Calculated properties

| formula | symmetry | case | theory | remark | result |
|---|---|---|---|---|---|
| MnFeSi2 | P21 | (011) slab | r2SCAN | - | surface energy 1.8 J m⁻² |
| RbNaLiBr3 | C2/m | - | r2SCAN+rVV10 shifted to the HSE06 gap | - | index of refraction along b at a wavelength of 589 nm 1.67; refractive index along the a axis at 589 nm 1.68; index of refraction at 589 nm for light polarized perpendicular to the ab-plane 1.69 |
| BaSrF4 | P4/mmm | (1+1) SL | LDA | - | cell volume per atom 17 Å3/atom |
| CaYb(CN2)Br2 | Cm | - | r2SCAN shifted to the HSE06 gap | - | n(0) 1.92; electronic contribution to the dielectric constant 3.70; optical constant n at 589 nm 1.99; long-wavelength birefringence 0.235; double refraction for 589 nm light 0.257; Vd 13 |
| WMo3Se2S6 | P-6m2 | - | r2SCAN+rVV10 | - | G 39.4 GPa; Young's modulus 96.0 GPa; Poisson's ratio σ 0.22; calculated density 6.09 g/cm3; bulk modulus 40.3 GPa; universal anisotropy 5.3 |
| rock-salt vanadium mononitride | Fm-3m | single platinum impurity atom | r2SCAN | it replaces N; with a chemical potential of -1.58 eV for the replaced atom | ΔH_sol (elemental solute reference) 3.94 eV |
| Sr2YSbO6 | P21/c | La atom occupying a Sr lattice site (La_{Sr}), in the growth regime where the defect forms most readily | r2SCAN with HSE06 band edges | - | formation energy E_f of the defect with charge +1 for a Fermi level at the top of the valence band -3.13 eV; formation energy E_f of the defect with charge -1 for a Fermi level at the top of the valence band 6.68 eV |
| CuAu-I ordered InGaAs2 | - | vacancy–S defect pair (V_{As}–S_{As}), chemically ordered alloy | r2SCAN | - | Eb (positive = bound) for S_{As}• + V_{As}• ⇌ (S_{As}-V_{As})•• -0.06 eV |
| Sc4RhPt2Ag | R-3m | - | r2SCAN | - | formation enthalpy -1.0 eV/atom |
| Na7TlCl8 | P4/mmm | - | r2SCAN+rVV10 | - | G 14 GPa; Young's modulus 37 GPa |
| Ca3SiO4Br2 | P-1 | n-type carriers | r2SCAN+SOC | - | peak thermoelectric power factor per relaxation time at 300 K 2.6 ×10¹⁰ W/(m K² s); peak thermoelectric power factor per relaxation time at 600 K 7.2 ×10¹⁰ W/(m K² s); peak thermoelectric power factor per relaxation time at 900 K 12 ×10¹⁰ W/(m K² s) |
| AgBiP2S6 | P-1 | holes | HSE06+SOC | - | thermopower S with 1e+18 carriers/cm³ at 300 K 616 uV/K; thermopower S with 1e+19 carriers/cm³ at 300 K 417 uV/K; thermopower S with 1e+20 carriers/cm³ at 300 K 220 uV/K; thermopower S with 1e+21 carriers/cm³ at 300 K 53 uV/K |
| CdAl4Sb4S | R3m | Al and Cd on each other's sites, charge: 0 | r2SCAN+rVV10 | - | formation energy of a close antisite pair 0.69 eV |
| C12H12FN5O3 | P-1 | - | r2SCAN+rVV10 shifted to the HSE06 gap | - | n(0) 1.78; electronic contribution to the dielectric constant 3.18; optical constant n at 589 nm 1.83; long-wavelength birefringence 0.481; double refraction for 589 nm light 0.544; Vd 21 |
| Cs2Te3 | Cmc21 | Cs vacancy (V_{Cs}), Wyckoff position 4a (0, 0.08, 0) | r2SCAN+rVV10 with HSE06 band edges | - | zero-phonon transition energy for electron capture by the q = 0 defect 0.75 eV; reorganisation energy λ for electron capture by a centre of charge 0 0.17 eV; mean energy of the phonons coupled to electron capture by a center of charge 0 12 meV; lower bound on the HR factor for electron capture at charge 0 14.4; classical electron capture barrier ΔEb (initial charge 0) 0.51 eV; photoluminescence peak energy for radiative recombination of a conduction-band electron with the defect in charge state 0 0.59 eV |
| Er(ClO4)3·H2O | P-1 | - | r2SCAN | - | conduction-band effective mass at 13° from [110] 3.1 m_e; effective mass of electrons at an angle of 21° to the normal of the (100) plane 8.3 m_e; electron mass 19° off the ab-plane normal 12 m_e |